Computed values

Within r2SCAN+rVV10 shifted to the HSE06 gap, 12R-PbI2 [R-3m] is found to have an index of refraction at 589 nm for light polarized perpendicular to the c-axis of 2.67 and an index of refraction for c-polarized light (589 nm) of 2.61. Experiment gives PbI2 (P-3m1) a refractive index of 2.8 (at 589 nm, in the basal plane) and a refractive index of 2.13 (at 589 nm, along c).